We ran DFT (r2SCAN) on Mg4ZrNb3N8 (R-3m) and found that its ρλ along the worst axis is 39.3 ×10⁻¹⁶ Ω m².
When CuGaSiTi (P4/nmm) is calculated with DFT (r2SCAN), the interband contribution to ε$_{2}$ at 3 eV is 15 and the interband contribution to ε$_{2}$ at 5 eV is 12.
When F$_{6}$InK$_{2}$Mo (Pmmn) is calculated with r2SCAN+U, the electron effective mass m* is 1.40 m_0.
When Rh2Cu3Zn3 (Pmmm) is calculated with DFT (r2SCAN), the plasma energy ħω_p along a is 5.4 eV, the plasma energy ħω_p in the b direction is 5.0 eV and the c-axis plasma frequency is 5.5 eV.
We ran r2SCAN+rVV10 on AgFr$_{5}$O$_{2}$Te (P4/mmm) and found that its energy above the ground-state hull is 27 meV per atom, its D$_{calc}$ is 6.33 g/cc and its ΔE$_{f}$ with SOC is -1.081 eV atom⁻¹.
We ran hybrid DFT (HSE06) on the V$_\text{N}$ defect in N$_{3}$TaZn$_{2}$ (Cmc2$_{1}$) (8b (0.16, 0.17, 0.38)) and found that its (0/-) charge transition level above the VBM is 3.00 eV, its (0/-) charge transition level below the CBM is 0.49 eV, its (-/2-) charge transition level above the VBM is 3.37 eV and its (-/2-) charge transition level below the CBM is 0.13 eV.
We ran r2SCAN+rVV10 on Cl$_{6}$InNaRb$_{2}$ (P2$_{1}$/c) and found that its VBM-referenced center of mass of the occupied Cl 3p partial DOS is -0.98 eV.
When the Ni$_\text{Zn}$ defect in BeS$_{4}$Zn$_{3}$ (I$\bar{4}$2m) (2a position with (x, y, z) = (0, 0, 0)) is calculated with r2SCAN with HSE06 band edges, the zero-phonon line (ZPL) for hole capture at q = -1 is 2.32 eV, the structural relaxation energy after a defect of charge -1 captures a hole is 0.30 eV, the ⟨ħω⟩ (h⁺ capture, initial q = -1) is 39 meV, the Huang–Rhys factor (lower bound) for hole capture in the -1 charge state is 7.6, the classical activation energy for non-radiative capture of a hole by the defect with charge -1 is 3.43 eV and the emission peak energy for radiative hole capture in charge state -1 is 2.02 eV.